HSE06 + SOC run on cubic CrAg₃O₄F (P-43m, cubic), holes finished: Seebeck coefficient at 300 K (doping 1e+18 per cm³) = 628 μV/K, Seebeck coefficient at 300 K (doping 1e+19 per cm³) = 430 μV/K, Seebeck coefficient at 300 K (doping 1e+20 per cm³) = 237 μV/K, Seebeck coefficient at 300 K (doping 1e+21 per cm³) = 83 μV/K
r2SCAN+U run on monoclinic Co₄Cu₄Sr₅Ba₃O₂₄ (Cm, monoclinic) finished: magnetisation = 0.030 T, spin polarisation at Fermi level = -44 %
r2SCAN run on orthorhombic Zn₂MgO₃ (Imm2, orthorhombic) finished: highest phonon frequency = 638 cm-1, highest longitudinal phonon frequency at gamma = 638 cm-1, mean phonon frequency = 348 cm-1, Debye temperature of the mean phonon frequency = 668 K, widest phonon gap = 16 cm-1, zero point energy = 64.8 meV/atom
r2SCAN run on Sc5ZrRu4 (P4/mmm) finished: interband ε2 (3 eV) = 13, interband ε2 (5 eV) = 11
r2SCAN+U run on Fe2ZrF8 (C2/m) finished: bulk modulus = 60 GPa
r2SCAN+rVV10 run on monoclinic TlK₅Br₆ (C2/m, monoclinic) finished: calculated least direct gap = 4.54 eV, calculated band gap with spin-orbit coupling = 4.19 eV
PBEsol run on cubic Cs₃PS₄ (I-43m, cubic) finished: formation energy = -0.99 eV/atom
r2SCAN run on monoclinic Pt₃NiSi₄ (P2₁/m, monoclinic) finished: electrons per atom (filled shells, Ni 3d) = 8.9, band centre from the Fermi level (filled shells, Ni 3d) = -2.87 eV, electrons per atom (filled shells, Pt 5d) = 8.9, band centre from the Fermi level (filled shells, Pt 5d) = -5.15 eV, electrons per atom (filled shells, Si 3p) = 2.8, band centre from the Fermi level (filled shells, Si 3p) = -5.12 eV
r2SCAN run on hexagonal Ga₃PdU₂ (P6₃/mmc, hexagonal) (remark: the magnetic order is undecided) finished: magnetic moment = 0.00 μB/atom
r2SCAN run on cubic Sn₂Ir (Fm-3m, cubic) finished: elastic constant (C11) = 185 GPa, elastic constant (C12) = 102 GPa, elastic constant (C44) = 30.2 GPa
r2SCAN run on orthorhombic AlZr₃N (Cmcm, orthorhombic) finished: rms displacement along one axis at 298 K (Zr) = 0.061 Å, rms displacement along one axis at 298 K (Al) = 0.076 Å, rms displacement along one axis at 298 K (N) = 0.066 Å
PBEsol run on rhombohedral Zn₆Ru₂Cd₃Ca (R3m, rhombohedral) finished: density of states within about 0.4 eV of the Fermi level = 0.421 states/eV per atom, shear modulus (Hill average) = 40.80 GPa, Young's modulus (Hill average) = 108.2 GPa, highest zone-centre vibration of the computed cell = 281.3 cm⁻¹, energy of mixing from Ca2RuZn3 and Cd2RuZn3 in the R-3m structure = -22.33 meV/atom, Poisson's ratio (Hill average) = 0.327
r2SCAN with HSE06 band edges run on tetragonal SrLaGaO₄ (strontium lanthanum gallate) (I4mm, tetragonal), missing oxygen atom (v_O), site 4b at 0 0.5 0.15 (remark: further charges may be stable) finished: transition level above valence band (+2/+1) = 3.16 eV, transition level below conduction band (+2/+1) = 1.62 eV, transition level above valence band (+1/0) = 3.33 eV, transition level below conduction band (+1/0) = 1.46 eV
r2SCAN+rVV10 run on amorphous InSnGaOx (In:Sn:Ga = 75:15:10) (remark: a learned potential made the glass) finished: mean Born charge (Ga) = 3.01 e, mean Born charge (In) = 3.29 e, mean Born charge (O) = -2.14 e, mean Born charge (Sn) = 4.01 e
r2SCAN+U run on monoclinic Pu₂InCsCl₈ (P2/m, monoclinic) finished: mean Bader charge (Cs) = 0.88 e, mean Bader charge (In) = 0.84 e, mean Bader charge (Pu) = 2.07 e, mean Bader charge (Cl) = -0.73 e
HSE06 run on monoclinic TiZrTe₃ (P2₁/m, monoclinic), (0 1 0) facet, 3.8 Å film finished: surface ionization energy = 5.05 eV